[r2SCAN+rVV10] CsKBe2O3 (space group Cm): conventional cell volume (Z = 4) = 456.7 Å³
[B3LYP] inverse Heusler CoFe2Si: conventional cell volume = 190.7 Å³, number of formula units Z = 4
[rigid-ion Morse (force field)] BaSnO3 (space group P63/mmc): conventional cell volume = 168.8 Å³, number of formula units Z = 2, volume per atom = 16.88 Å³
[r2SCAN+U] Ni3NbO6 (nickel niobium oxide) (space group P-3m1): conventional cell volume = 109.3 Å³, number of formula units Z = 1
[r2SCAN+D3(BJ)] C5H8Cl8Nb2O5 (space group P2_1/c): conventional cell volume = 1775 Å³, number of formula units Z = 4, volume per atom = 15.85 Å³
[BEEF-vdW] LaAgSb (lanthanum silver antimonide) (space group P-6m2): conventional cell volume = 83.41 Å³, number of formula units Z = 1
[DFT (LDA)] C4GePb5 (space group R3m): conventional cell volume (hexagonal axes) = 606.4 Å³, number of atoms in the cell = 30, volume per atom = 20.21 Å³
[r2SCAN+U] NaNi3F12 (sodium nickel fluoride) (space group R-3): conventional cell volume (hexagonal axes, 48 atoms) = 559.7 Å³
[PET-OMat-S (machine-learned potential)] Pu2InGe (plutonium indium germanide) (space group P4/mmm) (remark: not the ground state): conventional cell volume = 94.17 Å³, number of atoms in the cell = 4
[r2SCAN+D4] AsF5K2O (space group I4mm): conventional cell volume (Z = 2) = 271.2 Å³
[SevenNet-0 (machine-learned potential)] YInSSe (space group R3m): conventional cell volume (hexagonal axes, 12 atoms) = 332.8 Å³
[DFT-r2SCAN] Ti6Si8SbSe (space group Imm2): conventional cell volume (Z = 2) = 495.4 Å³
[r2SCAN+rVV10] Lu2RhCl2 (lutetium rhodium chloride) (space group P-3m1): conventional cell volume (5 atoms) = 116.1 Å³
[DFT-r2SCAN] LuMn2B2 (lutetium manganese boride) (space group I4/mmm): conventional cell volume (Z = 2) = 117.0 Å³
[PBEsol+D3(BJ)] AlAs3Ga4N2 (space group C2): conventional cell volume (20 atoms) = 340.2 Å³, volume per atom = 17.01 Å³
[DFT-r2SCAN] inverse perovskite Ca3NTl: conventional cell volume (5 atoms) = 118.4 Å³
[DFT (LDA)] K2SnWO6 (space group Fm-3m): conventional cell volume (40 atoms) = 487.4 Å³, volume per atom = 12.18 Å³
[r2SCAN+rVV10] La3Th (space group I4/mcm): conventional cell volume (16 atoms) = 547.4 Å³, volume per atom = 34.21 Å³
[r2SCAN+U] NaCo2F6 (sodium cobalt fluoride) (space group P1): conventional cell volume (9 atoms) = 112.8 Å³
[DFT-HSE06] Ag2ZnSiS4 (space group Pc): conventional cell volume = 337.7 Å³, number of atoms in the cell = 16, volume per atom = 21.10 Å³
[DFT-r2SCAN] AsNbO6Rb2 (space group P2_1/m): conventional cell volume (20 atoms) = 343.8 Å³
[DFT-PBEsol] CaPd4Ga2Al (space group R-3m): conventional cell volume (hexagonal axes) = 394.7 Å³, number of formula units Z = 3
[vdW-DF-cx] LiPb2NbO5 (lithium lead niobium oxide) (space group I4mm): conventional cell volume (18 atoms) = 285.8 Å³, volume per atom = 15.88 Å³
[DFT-r2SCAN] V2Si2O7 (space group C2/m): conventional cell volume = 234.1 Å³, number of formula units Z = 2, volume per atom = 10.64 Å³
[DFT-PBE] Na2SnMoO6 (sodium tin molybdenum oxide) (space group R-3): conventional cell volume (hexagonal axes, Z = 3) = 360.2 Å³
[DFT-r2SCAN] Ce2In3Ge3 (cerium indium germanide) (space group P1): conventional cell volume (Z = 1) = 202.4 Å³
[DFT-PBEsol] Nb3InO9 (niobium indium oxide) (space group P6mm): conventional cell volume = 189.4 Å³, number of formula units Z = 1
[SevenNet-l3i5 (machine-learned potential)] K2HfTeO6 (space group Fm-3m): conventional cell volume = 527.5 Å³, number of formula units Z = 4
[HSE06+D3(BJ)] NbSn2PtSe8 (niobium tin platinum selenide) (space group P2/m): conventional cell volume = 276.2 Å³, number of atoms in the cell = 12
[vdW-DF-C09] w-BN: conventional cell volume (Z = 2) = 23.89 Å³
[DFT-HSE06] ScAlWO6 (scandium aluminum tungsten oxide) (space group P-31c): conventional cell volume = 186.9 Å³, number of formula units Z = 2
[DFT-r2SCAN] Pt2As (platinum arsenide) (space group C2/m): conventional cell volume (Z = 4) = 206.6 Å³